Mg3Ag in #185 by r2SCAN => ΔE_f -0.13 eV atom⁻¹
Ca2La4In2SO in #139 by HSE06 => cell volume per atom 28.5 A^3/atom
Li2ZrTeO6 in #146 by r2SCAN (remark: signs depend on the cell's orientation) => ionic part of the EO coefficient r33 3.91 pm/V, ionic part of the EO coefficient r13 -2.34 pm/V, ionic part of the EO coefficient r22 -0.47 pm/V, ionic part of the EO coefficient r11 -0.34 pm/V, ionic part of the EO coefficient r41 -0.36 pm/V, ionic part of the EO coefficient r51 0.30 pm/V
Cs2SiP2 in #72, neutral Cs vacancy, Cs-rich by r2SCAN+rVV10 => formation enthalpy 1.97 eV
edgarite (Nb3FeS6) in P6322, neutral Nb vacancy (site 1 of 2), 40-atom cell by PBEsol => density of states within about 0.4 eV of the Fermi energy 0.416 states/eV per atom, spin polarisation of the electronic states near the Fermi level 3.29 %, cell spin magnetic moment 1.223 μ_B, max. atomic spin moment m_s 0.503 μ_B
YCuAs2(100) surface in #129, terminated by YCuAs2 over YCuAs2 by r2SCAN => mean tensile surface stress (τ_11 + τ_22)/2 0.1 N/m
Pd2GeO6 in #12 by r2SCAN with spin–orbit coupling => ratio of electrical conductivity to relaxation time at 900 K without doping 0.00084 ×10¹⁸ per Ω m s
Rb2GaAlS4 in Fddd by r2SCAN with spin–orbit coupling => spin splitting of the valence band 0.00 meV, linear-in-k valence-band spin-splitting parameter 0.00 eV Å, conduction-band spin splitting Δ_c 0.00 meV, SOC-induced spin-splitting parameter α (conduction band) 0.00 eV Å
monolayer SnO supported on W (100) by r2SCAN+rVV10 (remark: the sheet didn't stay whole) => unrelaxed work of separation W_sep 2.520 J m⁻², interlayer spacing at the contact 2.516 angstrom, work function Φ of the contact 4.216 eV, vacuum level (VL) shift due to the added sheet -0.096 eV
ScW2Mo8 in #12 by r2SCAN => ω_p 5.33 eV, RMS Fermi velocity 5.87 ×10⁵ m/s, ρ_0 × λ 10.9 ×10⁻¹⁶ Ω m², minimum unscreened plasma frequency 4.62 eV, largest intraband plasma frequency 5.66 eV, resistivity × MFP along the best axis 9.84 ×10⁻¹⁶ Ω m²
Ba2SeI in #166 by r2SCAN+rVV10 => cell volume per atom 38.5 A^3/atom
Ba4SeSI2 in P2/m by r2SCAN+rVV10 => elastic tensor component C46 14.6 GPa
BaP8 in #2, p-type carriers by r2SCAN with spin–orbit coupling (remark: The undoped crystal's own electrons and holes change the coefficient by 10 μV/K or more up to 10¹⁸ per cm³ at 900 K, and the second set's often at heavier doping and lower temperature too. Those values hang on the gap, and on giving electrons and holes the same relaxation time. r2SCAN usually makes a gap too narrow. HSE06 gives these bands a gap of 1.44 eV) => maximum PF/τ at 300 K 9.7 ×10¹⁰ W/(m K² s), maximum PF/τ at 600 K 18 ×10¹⁰ W/(m K² s), maximum PF/τ at 900 K 21 ×10¹⁰ W/(m K² s)
HfSnS2Se2 in #164, biaxial ε_∥ = -0.5%, (0001) plane by LDA => strain energy 0.512 meV per atom, mean biaxial stress (tension positive) -0.749 GPa
Nd5Ga3(110) surface in #140, terminated by half a layer of Ga over Nd4Ga2 by r2SCAN => WF 3.35 eV
NaMgCuH4 in #11 by r2SCAN => average QTAIM charge of Na 0.85 e, average QTAIM charge of Mg 1.68 e, average QTAIM charge of Cu -0.08 e, average QTAIM charge of H -0.61 e
In4AlAs4Sb in #119, Ga on the Al site, 1 out of 5 by mBEEF (remark: doubtful: it includes the strain energy of another functional's geometry) => substitutional energy 0.52 eV
mangangordonite (MnAl2(PO4)2(OH)2·8H2O) by r2SCAN+U shifted to the HSE06 gap => direct optical absorption onset E_onset at 1 μm⁻¹ 7.57 eV, calculated optical absorption onset relative to E_g 2.24 eV, direct optical absorption onset E_onset at 10 μm⁻¹ 8.35 eV, linear absorption coefficient (direct transitions, 589 nm) 0.00 per μm, theoretical maximum power conversion efficiency of a 0.5 μm thick solar cell from direct absorption 0.0 %
Gd3ONS2 in C2/m by r2SCAN => convex hull distance ΔE_hull 5 meV per atom, cohesive energy 6.27 eV atom⁻¹, density ρ 6.68 g/cm3
Ag4TeO4(SO4) in Cc by r2SCAN => calculated electronic band gap 0.52 eV
C4H4MnN8O2 in #14 by r2SCAN+rVV10 => K_0 26 GPa
Hf2O(010) surface in #58, 8.5 Å thick film by LDA (VWN) => calculated electronic band gap 0.00 eV
CsLi2ScI6 in #148 by r2SCAN+rVV10 => highest NQR transition frequency for I 76.4 MHz
Sn(100) on TaN-ended Ta2N(−12−11) (ε-Fe2N structure) by r2SCAN+rVV10 => W_sep 2.33 J m⁻², wetting angle 0 °, metal–substrate distance 2.34 angstrom